rhombohedral Sc5BN6 in R32, No. 155 by r²SCAN+rVV10 → conventional cell volume (hexagonal axes, Z = 3) 447.3 Å³, volume per atom 12.43 Å³
cubic CdCuAgY in F-43m, No. 216 by DFT-PBEsol → conventional cell volume (Z = 4) 302.9 Å³
orthorhombic BiSbF6 in Amm2, No. 38 by PET-MAD-S 1.6 (machine-learned potential) → conventional cell volume 220.2 Å³, number of formula units Z 2
tetragonal perovskite barium metaplumbate by SevenNet-l3i5+D3(BJ) (machine-learned potential) → conventional cell volume 322.6 Å³, number of atoms in the cell 20
CdHg2ZnS4 in Cm by DFT-PBEsol → conventional cell volume 375.9 Å³, number of formula units Z 2
tetragonal SnMnRb2S4 in I-42m, No. 121 by N12 → conventional cell volume 419.8 Å³, number of atoms in the cell 16
tetragonal NbScMg2O6 in P4/mmm, No. 123 by MACE-MPA-0 (machine-learned potential) → conventional cell volume (10 atoms) 129.4 Å³
hexagonal BiSnK in P63mc, No. 186 by DFT (LDA) → conventional cell volume 213.8 Å³, number of atoms in the cell 6, volume per atom 35.63 Å³
monoclinic Pb5SeTe4 in C2/m, No. 12 by DFT (LDA) → conventional cell volume 636.1 Å³, number of formula units Z 2
AlB2-type yttrium disilicide by DFT (LDA) → conventional cell volume 54.17 Å³, number of atoms in the cell 3
monoclinic HfGeTi2O8 in P2, No. 3 by DFT-PBE → conventional cell volume (12 atoms) 145.8 Å³
ilmenite-type magnesium metagermanate in R-3, No. 148 by SevenNet-0 (machine-learned potential) → conventional cell volume (hexagonal axes) 303.1 Å³, number of formula units Z 6
tetragonal ordered K0.5Rb0.5AlSi in P4mm, No. 99 by mBEEF → conventional cell volume 159.1 Å³, number of atoms in the cell 6
tetragonal ReLa2O5 in I4/m, No. 87 by DFT-PBEsol → conventional cell volume (Z = 4) 472.1 Å³
rhombohedral Zn3HgBeS5 in R3m, No. 160 by DFT-HSE06 → conventional cell volume (hexagonal axes, Z = 3) 597.5 Å³, volume per atom 19.92 Å³
cubic ScLu4LiS8 in F-43m, No. 216 by PET-OMat-S (machine-learned potential) → conventional cell volume 1333 Å³, number of atoms in the cell 56, volume per atom 23.81 Å³
B2 YCu by PET-OMat-S (machine-learned potential) → conventional cell volume 41.82 Å³, number of formula units Z 1
monoclinic HfZnMgO4 in Cm, No. 8 by SevenNet-l3i5+D3(BJ) (machine-learned potential) → conventional cell volume 181.7 Å³, number of atoms in the cell 14, volume per atom 12.98 Å³
Pb2HfNbSe6 in P4/mmm by optB86b-vdW → conventional cell volume 268.8 Å³, number of formula units Z 1
rhombohedral KNCO in R3m, No. 160 by vdW-DF2 → conventional cell volume (hexagonal axes, 12 atoms) 239.4 Å³
tetragonal Sn5In24 in I4/m, No. 87 by DFT-r2SCAN → conventional cell volume (Z = 2) 1557 Å³, volume per atom 26.85 Å³
rhombohedral indium oxide (In2O3) in R3m, No. 160 by r²SCAN+SOC → conventional cell volume (hexagonal axes) 201.3 Å³, number of atoms in the cell 15, volume per atom 13.42 Å³
orthorhombic ordered Mg0.75Zn0.25O in Imm2, No. 44 by rigid-ion Morse (force field) → conventional cell volume 178.5 Å³, number of atoms in the cell 16, volume per atom 11.16 Å³
rhombohedral PdIr3 in R-3m, No. 166 by DFT-r2SCAN → conventional cell volume (hexagonal axes) 172.1 Å³, number of atoms in the cell 12
Nd3FeAlS7 in P63 by DFT-PBE → conventional cell volume 517.7 Å³, number of atoms in the cell 24, volume per atom 21.57 Å³
monoclinic Mn3CoFe2 in P2/m, No. 10 by DFT-r2SCAN (remark: not the ground state; doubtful) → conventional cell volume (Z = 1) 60.87 Å³, volume per atom 10.15 Å³
trigonal InAl5As6 in P31m, No. 157 by GFN1-xTB (tight binding) → conventional cell volume 267.1 Å³, number of formula units Z 1
cubic ZrY3N4 in Pm-3m, No. 221 by DFT-r2SCAN → conventional cell volume 110.9 Å³, number of atoms in the cell 8, volume per atom 13.86 Å³
orthorhombic Y2LiKSe4 in Cmcm, No. 63 by r²SCAN+rVV10 → conventional cell volume 826.9 Å³, number of formula units Z 4
triclinic Hf2N2O in P-1, No. 2 by SevenNet-l3i5+D3(BJ) (machine-learned potential) → conventional cell volume (Z = 4) 248.8 Å³, volume per atom 12.44 Å³
orthorhombic AgKO2 in Cmcm, No. 63 by DFT-PBEsol → conventional cell volume 300.1 Å³, number of atoms in the cell 16
beta-tin monosulfide by r²SCAN+rVV10 → conventional cell volume (8 atoms) 190.9 Å³, volume per atom 23.86 Å³